DFT results

When AgCdO2 (P-1) (temperature: 300, grain: 20, mass of: Ag, mass: 197.0) is calculated with Boltzmann equation in r2SCAN, with Ag's mass set to 197, the mean lattice thermal conductivity in grains of 20 nm at 300 K by the Boltzmann equation in r2SCAN, with one element's mass changed is 2.61 W/(m K).